r2SCAN+U+rVV10 run on perovskite ScVO₃ finished: magnetic moment = 0.00 μB/formula unit
r2SCAN meta-GGA run on trigonal Cr₂WO₆ [#162] finished: magnetic moment = 0.00 μB/formula unit
r2SCAN meta-GGA run on monoclinic OsSbSe [#14] finished: magnetic moment = 0.00 μB/formula unit
r2SCAN meta-GGA run on monoclinic La₆Ce₃N₁₀ [#12] finished: magnetic moment = 0.00 μB/formula unit